First-principles data

Calculations on Sr2FeTaO6 (Fm-3m, No. 225) with SCAN yield a unit cell volume (Z = 4) of 500.5 Å³.